In3Sn3Se8 in #166 | r2SCAN+rVV10 | width of the energy range where the principal components of Re ε differ in sign: 0.05 eV | absorptive part ε_2 of the interband dielectric function averaged from 800 to 2500 nm: 2.6
Sr2Pd3Si5 in #72 | r2SCAN | width of the energy range where the principal components of Re ε differ in sign: 0.00 eV | absorptive part ε_2 of the interband dielectric function averaged from 800 to 2500 nm: 38
Mg4Sn5 in #139 | r2SCAN | width of the energy range where the principal components of Re ε differ in sign: 0.00 eV | absorptive part ε_2 of the interband dielectric function averaged from 800 to 2500 nm: 86
Y2Rh3Ge in #166 | r2SCAN | width of the energy range where the principal components of Re ε differ in sign: 0.00 eV | absorptive part ε_2 of the interband dielectric function averaged from 800 to 2500 nm: 37
PdAg4Zn15 in #123 | r2SCAN | width of the energy range where the principal components of Re ε differ in sign: 0.00 eV | absorptive part ε_2 of the interband dielectric function averaged from 800 to 2500 nm: 24
ZrRhGa in #194 | r2SCAN | width of the energy range where the principal components of Re ε differ in sign: 0.00 eV | absorptive part ε_2 of the interband dielectric function averaged from 800 to 2500 nm: 40
Ti4PdZn in #123 | r2SCAN | width of the energy range where the principal components of Re ε differ in sign: 0.00 eV | absorptive part ε_2 of the interband dielectric function averaged from 800 to 2500 nm: 35
Mg2Zr3NiIr2Al in #38 | r2SCAN | width of the energy range where the principal components of Re ε differ in sign: 0.00 eV | absorptive part ε_2 of the interband dielectric function averaged from 800 to 2500 nm: 43
Ta4GaC2S in P-6m2 | r2SCAN | width of the energy range where the principal components of Re ε differ in sign: 0.12 eV | absorptive part ε_2 of the interband dielectric function averaged from 800 to 2500 nm: 48
NiCu2Sn4 in #12 | r2SCAN | width of the energy range where the principal components of Re ε differ in sign: 0.00 eV | absorptive part ε_2 of the interband dielectric function averaged from 800 to 2500 nm: 50
Y2W2C3 in C2/m | r2SCAN | width of the energy range where the principal components of Re ε differ in sign: 0.00 eV | absorptive part ε_2 of the interband dielectric function averaged from 800 to 2500 nm: 33
AgRuO3 in #47 | r2SCAN | width of the energy range where the principal components of Re ε differ in sign: 0.66 eV | absorptive part ε_2 of the interband dielectric function averaged from 800 to 2500 nm: 16
Sr2IrN in #123 | r2SCAN+rVV10 | width of the energy range where the principal components of Re ε differ in sign: 0.00 eV | absorptive part ε_2 of the interband dielectric function averaged from 800 to 2500 nm: 12
Ba2Ag5Ga4 in #12 | r2SCAN | width of the energy range where the principal components of Re ε differ in sign: 0.00 eV | absorptive part ε_2 of the interband dielectric function averaged from 800 to 2500 nm: 33
Ca2PtZn3 in #194 | r2SCAN | width of the energy range where the principal components of Re ε differ in sign: 0.00 eV | absorptive part ε_2 of the interband dielectric function averaged from 800 to 2500 nm: 38
ordered Ba0.5Sr0.5Sn3 in #187 | r2SCAN | width of the energy range where the principal components of Re ε differ in sign: 0.26 eV | absorptive part ε_2 of the interband dielectric function averaged from 800 to 2500 nm: 24